| compound | space group | functional | enthalpy of formation [eV/atom] |
|---|---|---|---|
| PrPaC2 | R-3m | hybrid DFT (HSE06) | -0.38 |
| Ca2As2O7 | Pnma | DFT (r2SCAN) | -2.26 |
| GeSi4C5 | I-4m2 | DFT (PBEsol) | -0.14 |
| SrRuO3 | Imma | DFT (PBEsol) | -1.88 |
| Cu3Co2Se4 | P-42m | DFT (r2SCAN) | -0.20 |
| τ-phase U2Co21B6 | - | DFT (r2SCAN) | -0.18 |
| C7H13ClN2O | P-1 | r²SCAN+rVV10 | -0.19 |
| La3YSc4O12 | Pm | DFT (r2SCAN) | -3.83 |